LiGaW2O8 (space group P2/c), Tb on Li's site
functional: r2SCAN with HSE06 band edges
non-4f unpaired-electron count for net charge +2: 0.00
non-4f unpaired-electron count for net charge +1: 1
non-4f unpaired-electron count for net charge 0: 2